Computed values

[DFT-r2SCAN] MgHfRh2 intermetallic (space group P4/mmm): Fermi-level DOS including spin-orbit effects = 0.26 per eV per atom, cohesive energy with SOC = 5.45 eV atom⁻¹
[DFT-r2SCAN] La2Y2Pt3 intermetallic (space group I2_13): Fermi-level DOS including spin-orbit effects = 0.67 per eV per atom, cohesive energy with SOC = 5.58 eV atom⁻¹
[DFT-r2SCAN] YAuGe (space group Imm2): Fermi-level DOS including spin-orbit effects = 0.46 per eV per atom
[DFT-r2SCAN] Sc8RuSn2 intermetallic (space group Immm): Fermi-level DOS including spin-orbit effects = 0.73 per eV per atom
[DFT-r2SCAN] AuSc4AsTe2 (space group P2/m): Fermi-level DOS including spin-orbit effects = 0.63 per eV per atom
[DFT-r2SCAN] Ta4BC2 (space group Cmcm): Fermi-level DOS including spin-orbit effects = 0.33 per eV per atom, cohesive energy with SOC = 8.05 eV atom⁻¹
[DFT-r2SCAN] Ta3Nb2Al intermetallic (space group Cmmm): Fermi-level DOS including spin-orbit effects = 0.86 per eV per atom, cohesive energy with SOC = 6.59 eV atom⁻¹
[DFT-r2SCAN] CsRb6Au2O (cesium rubidium gold oxide) (space group P1): Fermi-level DOS including spin-orbit effects = 0.47 per eV per atom
[DFT-r2SCAN] Sc5TaRu6 intermetallic (space group Cmmm): Fermi-level DOS including spin-orbit effects = 0.58 per eV per atom, cohesive energy with SOC = 5.98 eV atom⁻¹
[DFT-r2SCAN] CaTi2Ir2 intermetallic (space group I4/mmm): Fermi-level DOS including spin-orbit effects = 0.66 per eV per atom, cohesive energy with SOC = 5.62 eV atom⁻¹
[DFT-r2SCAN] AgAuTe2 (silver gold telluride) (space group P4/mmm): Fermi-level DOS including spin-orbit effects = 0.50 per eV per atom
[DFT-r2SCAN] WGe2 (tungsten germanide) (space group I4/mmm): Fermi-level DOS including spin-orbit effects = 0.20 per eV per atom
[DFT-r2SCAN] UPt2Si2 (space group C2/m): Fermi-level DOS including spin-orbit effects = 0.61 per eV per atom
[r2SCAN+rVV10] La4Sb2PTe (space group P2/m): Fermi-level DOS including spin-orbit effects = 0.29 per eV per atom
[DFT-r2SCAN] MgIrPdGa intermetallic (space group F-43m): Fermi-level DOS including spin-orbit effects = 0.37 per eV per atom
[DFT-r2SCAN] ordered Hf1.5Zr0.5Pt (space group P4mm): Fermi-level DOS including spin-orbit effects = 0.47 per eV per atom, cohesive energy with SOC = 6.44 eV atom⁻¹
[DFT-r2SCAN] Ca2Pd2Pt intermetallic (space group Immm): Fermi-level DOS including spin-orbit effects = 0.27 per eV per atom
[DFT-r2SCAN] U2Ta3Ge4 (uranium tantalum germanide) (space group Pnma): Fermi-level DOS including spin-orbit effects = 0.67 per eV per atom
[DFT-r2SCAN] Ba3Au2In (space group P4/mmm): Fermi-level DOS including spin-orbit effects = 0.76 per eV per atom
[DFT-r2SCAN] Pd5AgAu4 intermetallic (space group P4/mmm): Fermi-level DOS including spin-orbit effects = 0.48 per eV per atom
[DFT-r2SCAN] HfCo4Al3 intermetallic (space group P4/mmm): Fermi-level DOS including spin-orbit effects = 0.24 per eV per atom, cohesive energy with SOC = 4.92 eV atom⁻¹
[DFT-r2SCAN] MgPdInSn intermetallic (space group P3m1): Fermi-level DOS including spin-orbit effects = 0.33 per eV per atom
[DFT-r2SCAN] Sc2MgHfRh4 intermetallic (space group R-3m): Fermi-level DOS including spin-orbit effects = 0.23 per eV per atom, cohesive energy with SOC = 5.58 eV atom⁻¹
[DFT-r2SCAN] Mg8Au6Al (space group R-3): Fermi-level DOS including spin-orbit effects = 0.37 per eV per atom
[DFT-r2SCAN] AgGa11Sn intermetallic (space group C2/m): Fermi-level DOS including spin-orbit effects = 0.36 per eV per atom
[DFT-r2SCAN] HfCrZn11 intermetallic (space group C2/m): Fermi-level DOS including spin-orbit effects = 0.26 per eV per atom, cohesive energy with SOC = 2.05 eV atom⁻¹
[DFT-r2SCAN] Na3CeNp2N6 (sodium cerium neptunium nitride) (space group C2/m): Fermi-level DOS including spin-orbit effects = 0.10 per eV per atom
[DFT-r2SCAN] CaTiPt (space group P4/nmm): Fermi-level DOS including spin-orbit effects = 0.89 per eV per atom, cohesive energy with SOC = 4.75 eV atom⁻¹
[DFT-r2SCAN] Fe7Ta6 μ phase: Fermi-level DOS including spin-orbit effects = 0.78 per eV per atom, cohesive energy with SOC = 6.05 eV atom⁻¹
[DFT-r2SCAN] La2PtAl6Ge4 (lanthanum platinum aluminum germanide) (space group R-3m): Fermi-level DOS including spin-orbit effects = 0.23 per eV per atom
[DFT-r2SCAN] Ag2AuZnGa intermetallic (space group P2_1/m): Fermi-level DOS including spin-orbit effects = 0.27 per eV per atom
[DFT-r2SCAN] Hf2NiAs2 (space group P63/mmc): Fermi-level DOS including spin-orbit effects = 0.11 per eV per atom